- rhombohedral YGaH₆ (R3̄m): r2SCAN conventional cell volume (hexagonal axes, 24 atoms) 205.0 Å³
- Tl2ThTe3 (Pnma): r2SCAN+rVV10 conventional cell volume 902.9 Å³, number of atoms in the cell 24
- rhombohedral Ta₂W₃Ti₂ (R3̄m): r2SCAN+SOC unit cell volume (hexagonal axes, 21 atoms) 346.5 Å³
- triclinic Al₃₁Bi₂Sb₁₅As₁₆ (P1): HSEsol unit cell volume 1649 Å³, number of atoms in the cell 64
- monoclinic KSi₂(NH)(NH₂)N₂ (P2₁): r2SCAN+rVV10 unit cell volume (Z = 2) 211.0 Å³
- orthorhombic ZrTiCo₂Si₂ (Imma): PBEsol unit-cell volume 332.4 Å³, number of formula units Z 4, volume per atom 13.85 Å³
- triclinic Dy₃Sc₂Ga₃O₁₂ (P1): r2SCAN conventional cell volume 220.6 Å³, number of formula units Z 1
- monoclinic CsRbMgI₄ (P2₁/m): r2SCAN+rVV10 unit cell volume (Z = 2) 636.3 Å³, volume per atom 45.45 Å³
- rhombohedral BiAlO₃ (R3c): r2SCAN unit cell volume (hexagonal axes, Z = 6) 333.9 Å³
- orthorhombic Rh₂CoCu₂Al₅ (Amm2): r2SCAN (remark: doubtful) volume of the unit cell 256.6 Å³, number of atoms in the cell 20
- orthorhombic Y₃GaO₆ (Cmc2₁): r2SCAN cell volume (40 atoms) 530.2 Å³
- Mg5Rh4Bi (P4/mmm): r2SCAN unit cell volume (10 atoms) 169.2 Å³
- trigonal Ti₃GeO₈ (P3m1): rigid-ion Morse (force field) unit-cell volume (Z = 1) 271.6 Å³
- tetragonal LiSbSe₂ (I4₁/amd): PBEsol unit cell volume (Z = 4) 358.2 Å³, volume per atom 22.39 Å³
- tetragonal Mg₂SeS (P4/mmm): r2SCAN+rVV10 conventional cell volume (4 atoms) 75.64 Å³, volume per atom 18.91 Å³
- BaCdPt2In (F222): SevenNet-0 (machine-learned potential) unit-cell volume (Z = 4) 492.8 Å³, volume per atom 24.64 Å³